Calculated properties

- WPd8 (I4/mmm): PBE unit cell volume (18 atoms) 274.1 Å³
- chalcopyrite BeSiAs2 (I-42d): r²SCAN unit cell volume 302.9 Å³, number of atoms in the cell 16
- Lu₂NiSiS₆ (P4/mmm): MACE-MPA-0 (machine-learned potential) unit cell volume (Z = 1) 186.3 Å³, volume per atom 18.63 Å³
- ThPdIn (P6̄2m): r²SCAN unit cell volume (Z = 3) 209.9 Å³
- CsNdZnSe₃ (Cmcm): PBE unit cell volume (Z = 4) 790.6 Å³
- SrCdOTe (P6₃mc): vdW-DF2 unit cell volume (Z = 2) 226.3 Å³
- Ga₂AlAs₃ (P3m1): PET-OMat-S (machine-learned potential) unit cell volume (6 atoms) 142.3 Å³
- AlLaNi₂As₂ (P3̄m1): MS0 unit cell volume 98.95 Å³, number of atoms in the cell 6
- GaNb4Se8 (F-43m): r²SCAN unit cell volume (Z = 4) 1155 Å³
- AlBr₃ (P2₁/c): PBE (remark: it relaxed far from the starting structure) unit cell volume 756.6 Å³, number of atoms in the cell 16
- ScCoGe₂ (Pbam): r²SCAN unit cell volume (Z = 12) 731.5 Å³
- Ba₂Br₅ (Ibam): HSE12s unit cell volume (28 atoms) 925.7 Å³
- HfTaNbN₃ (I4mm): MACE-MPA-0 (machine-learned potential) unit cell volume 135.7 Å³, number of atoms in the cell 12
- MgTiO₃ (I4/mcm): rigid-ion Morse (force field) unit cell volume (Z = 4) 211.9 Å³
- Li₄AuCuSb₂ (R3m): PET-MAD-S 1.6 (machine-learned potential) unit cell volume (hexagonal axes) 399.5 Å³, number of atoms in the cell 24
- Ba₈Ir₄CuAu₃ (R3m): r²SCAN unit cell volume (hexagonal axes) 1826 Å³, number of atoms in the cell 48